{"compound": "melt-quenched amorphous 78ZnO·18.9Al2O3·3In2O3", "method": "r²SCAN+rVV10", "remark": "a learned potential made the glass; this method failed its lab check; its conductivities tend to be low", "κ_AF(100 K) [W/(m K)]": 0.414, "κ_AF(150 K) [W/(m K)]": 0.547, "κ_AF(200 K) [W/(m K)]": 0.637, "κ_AF(250 K) [W/(m K)]": 0.701, "κ_AF(400 K) [W/(m K)]": 0.801, "κ_AF(500 K) [W/(m K)]": 0.833}
{"compound": "NbSiSb", "space_group": "P4/nmm, no. 129", "method": "r2SCAN", "cell volume per atom [Å3/atom]": 18.3}
{"compound": "Mg3ZnO4", "space_group": "Pmmm", "method": "HSE06", "calculated smallest direct gap [eV]": 5.41, "calculated energy gap including spin-orbit interaction [eV]": 4.88}
{"compound": "Zn2MoO4(TeO3)", "space_group": "P21, no. 4", "system": "v(Te) defect", "method": "r²SCAN with HSE06 band edges", "remark": "further charges may be stable", "transition level ε(+/2+) measured from the VBM [eV]": 0.35, "transition level ε(+/2+) measured down from the CBM [eV]": 4.45, "transition level ε(0/+) measured from the VBM [eV]": 1.69, "transition level ε(0/+) measured down from the CBM [eV]": 3.11, "transition level ε(2-/0) measured from the VBM [eV]": 2.64, "transition level ε(2-/0) measured down from the CBM [eV]": 2.16}
{"compound": "2H-WSe2", "system": "O(Se)-Nb(W) associate", "method": "HSE06", "binding energy of the complex (positive = bound) for E_F at the VBM [eV]": 0.34, "binding energy of the complex (positive = bound) for E_F at midgap [eV]": 0.20, "binding energy of the complex (positive = bound) for E_F at the CBM [eV]": 0.20, "binding energy of the complex (positive = bound) for neutral pair from neutral constituents [eV]": 0.34}
{"compound": "intermetallic TiPt5Al", "space_group": "P4/mmm, no. 123", "method": "r2SCAN", "real part of the dielectric constant at a wavelength of 633 nm": 12, "imaginary dielectric function ε_2(633 nm)": 50}
{"compound": "Li3SbSSe3", "space_group": "R3m, no. 160", "method": "PBEsol", "Hill-averaged shear modulus G_H [GPa]": 4.76, "VRH-averaged elastic modulus E [GPa]": 11.94, "c11 [GPa]": 13.63, "c12 [GPa]": 3.96, "c13 [GPa]": 6.37}
{"compound": "SrYCuTe3 (strontium yttrium copper telluride)", "space_group": "P21/m, no. 11", "method": "r²SCAN+rVV10", "formation energy relative to the convex hull [meV atom⁻¹]": 15, "cohesive energy [eV per atom]": 4.39, "theoretical density [g/cc]": 5.65, "formation energy with SOC [eV per atom]": -1.394}
{"compound": "intermetallic ScHf5Fe6", "space_group": "Immm, no. 71", "method": "r2SCAN", "unscreened Drude plasma energy [eV]": 3.99, "lowest principal unscreened plasma frequency [eV]": 3.90, "energy of the lowest plasmon mode [eV]": 16.19, "fraction of incident sunlight absorbed by an opaque specimen [%]": 49, "daylight transmission at 10 nm thickness [%]": 21, "width of the hyperbolic frequency range [eV]": 0.00}
{"compound": "columbite-type MgV2O6", "space_group": "Pbcn", "system": "N on O's site, site 8d at 0.25 0.36 0.4", "method": "r²SCAN with HSE06 band edges", "remark": "further charges may be stable", "zero-phonon transition energy for hole capture by the q = -1 defect [eV]": 1.81, "E_rel (h⁺ capture at q = -1) [eV]": 0.84, "average vibrational quantum for hole capture by a center of charge -1 [meV]": 64, "lower limit of the Huang-Rhys parameter for hole capture at q = -1": 13.2, "classical hole capture barrier from the configuration coordinate diagram (initial charge -1) [eV]": 0.28, "E_em (radiative h⁺ capture, initial charge -1) [eV]": 0.97}
{"compound": "rutile MgF2", "space_group": "P42/mnm", "method": "r2SCAN", "lattice vibrational free energy at 50 K [meV atom⁻¹]": 61, "lattice vibrational free energy at 100 K [meV atom⁻¹]": 60, "lattice vibrational free energy at 200 K [meV atom⁻¹]": 52, "lattice vibrational free energy at 298 K [meV atom⁻¹]": 37, "lattice vibrational free energy at 600 K [meV atom⁻¹]": -48, "lattice vibrational free energy at 1000 K [meV atom⁻¹]": -217}
{"compound": "intermetallic Mo2RhPt", "space_group": "P4/mmm, no. 123", "system": "B(i)^0 defect, 32-atom supercell, elemental reference states", "method": "r²SCAN-L", "remark": "doubtful: it includes the strain energy of another functional's geometry", "E_form [eV]": 0.98}